Calculated properties

OFR2 run on Sc2OsAu in P4/mmm finished: atomic volume = 17.6 Å³ per atom
r2SCAN run on tetragonal AgAu₆Al in P4/mmm, No. 123 finished: Ag-site V_zz = 0.84 ×10²¹ V/m², quadrupole asymmetry parameter for silver = 0.00, Al-site V_zz = -0.02 ×10²¹ V/m²
PBEsol run on K2CdBr4 in C2/m (remark: doubtful) finished: directional harmonic mean hole mass ⟨1/m_h*⟩⁻¹ = 1.056 m0
PBEsol run on Zr2NiAl3 in R-3m, (21-31) surface, no spin finished: surface energy = 2.10 J/m2
r2SCAN run on monoclinic CdS₂O₇ in P2₁/c, No. 14 finished: shear modulus = 14.9 GPa, Young's modulus = 36.0 GPa, Poisson's ratio ν = 0.21, theoretical density = 3.42 g/cm3, bulk modulus = 19.8 GPa, universal elastic anisotropy index = 0.98
r2SCAN+rVV10 run on rhombohedral BaLaIr in R3̄m, No. 166 finished: interband imaginary permittivity ε″ at 3 eV = 11, interband imaginary permittivity ε″ at 5 eV = 5.0
r2SCAN run on tetragonal ZrMnCo₂Ir₂Al₂ in P4̄m2, No. 115 finished: maximum ρλ over the transport axes = 62.7 ×10⁻¹⁶ Ω m², current spin polarisation P = 94 %
G0W0+BSE run on trigonal KOsAlH₆ in P312, No. 149 finished: n_BSE(589 nm) = 2.098
r2SCAN run on orthorhombic CsLiHfS₃ in Cmcm, No. 63 finished: atomic volume = 24.3 Å³ per atom
r2SCAN run on MgSnTeO6 in P321, at 300 K finished: median mean free path of heat-carrying phonons = 82 nm, median group velocity of heat-carrying phonons = 3.3 km s⁻¹, median lifetime of the phonons responsible for heat conduction = 21 ps
r2SCAN+rVV10 run on triclinic C₆H₄BF₃O₂ in P1̄, No. 2 finished: C44 = 8.1 GPa, C55 = 13.0 GPa, C66 = 9.1 GPa, C14 = -1.8 GPa, C15 = 3.1 GPa, C16 = -2.3 GPa
r2SCAN+U and HSE06 run on monoclinic CaFe₂F₁₀ in Pc, No. 7 finished: C46 = 3.9 GPa
r2SCAN run on YTa2O5N in Pna21 finished: atomic volume = 12.2 Å³ per atom
r2SCAN run on cubic Tm₃Au₃Sb₄ in I4̄3d, No. 220 finished: E_f = -0.88 eV atom⁻¹
r2SCAN run on C11b WSi₂ finished: vibrational free energy at 50 K = 52 meV atom⁻¹, vibrational free energy at 100 K = 51 meV atom⁻¹, vibrational free energy at 200 K = 42 meV atom⁻¹, vibrational free energy at 298 K = 24 meV atom⁻¹, vibrational free energy at 600 K = -70 meV atom⁻¹, vibrational free energy at 1000 K = -252 meV atom⁻¹
r2SCAN run on AgCrF7 in Pnma finished: pressure derivative of the band gap = -16.6 meV/GPa, computed hydrostatic deformation potential of the gap (dE_g/dlnV) = 0.38 eV, computed direct-gap volume deformation potential a_V = 0.62 eV, volume scaling exponent of the magnetic moment = -0.38, bulk modulus = 22.7 GPa